Computed values

Task: estimate the r2SCAN result for rhombohedral RbLaO2 (R-3m) (600 K).
Answer: median phonon group velocity (heat-carrying modes, minimum-κ direction) 1.6 km/s and median lifetime of heat-carrying phonons along the direction of lowest thermal conductivity 4.0 ps

Q: What does r2SCAN give for La2Rh4Ge3As (P-4m2)?
A: The G is 53.0 GPa, the Young's modulus is 141 GPa, the Poisson ratio (ν) is 0.33, the mass per unit volume is 8.75 g/cm³, the bulk modulus (K) is 140 GPa and the A^U is 0.13.

Task: estimate the r2SCAN result for LaPdAl2 (Cmcm).
Answer: unscreened Drude plasma energy 3.74 eV, lowest bare plasma energy over all polarisations 3.30 eV, lowest-energy plasmon 12.98 eV, −ε1/ε2 at 633 nm 0.18, total solar absorptance of an opaque surface 42 % and fraction of daylight transmitted by a 10-nm-thick film 26 %

Task: estimate the r2SCAN result for orthorhombic silver orthothiophosphate (Pmn2_1) (remark: signs depend on the cell's orientation).
Answer: electronic term of the EO tensor element r33 1.57 pm/V, electronic term of the EO tensor element r13 -0.57 pm/V, electronic term of the EO tensor element r51 -0.54 pm/V, electronic term of the EO tensor element r23 -0.91 pm/V and electronic term of the EO tensor element r42 -0.87 pm/V

Task: estimate the r2SCAN+rVV10 result for B1 lithium bromide.
Answer: cell parameter a 5.438 Å
In the lab, LiBr (Fm-3m) shows a = 5.5 Å (rock-salt, powder X-ray diffraction).

Task: estimate the r2SCAN+rVV10 shifted to the HSE06 gap result for orthorhombic CsAgSiAs2 (Cmme).
Answer: computed absorption onset relative to the band gap 0.02 eV, E_onset (direct absorption, α = 10/μm) 2.27 eV, α_dir(589 nm) 6.0 per μm and ideal solar cell efficiency η (thickness L = 0.5 μm, direct absorption) 31.6 %

Task: estimate the r2SCAN result for monoclinic Pd8Ge2As (C2/m).
Answer: Pd 4d electron count per atom (filled states) 9.3, palladium 4d band centre (filled states only, Fermi level at zero) -3.07 eV, Ge 4s electron count per atom (filled states) 1.4, germanium 4s band centre (filled states only, Fermi level at zero) -9.61 eV, Ge 4p electron count per atom (filled states) 2.7 and germanium 4p band centre (filled states only, Fermi level at zero) -4.38 eV

Task: estimate the HSE06+BSE result for cubic baria (F-43m).
Answer: Eb (lowest direct exciton) 0.625 eV, energy of the lowest optically active exciton 4.069 eV and n_BSE(589 nm) 2.098
Experiment gives BaO (Fm-3m) an exciton binding energy of 0.056 eV. Experiment gives BaO (rock-salt, Fm-3m) a refractive index of 1.98 (at 589 nm).